Computed values

When rhombohedral NaBiTi2O6 (sodium bismuth titanate) [R3, #146] is calculated with r2SCAN, the mean linear thermal expansion coefficient at room temperature within the full quasi-harmonic approximation (r2SCAN) is 10.3 10⁻⁶/K and the degree of cancellation of the positive thermal expansivity contribution by negative-γ phonon modes at room temperature (r2SCAN meta-GGA) is 3 %.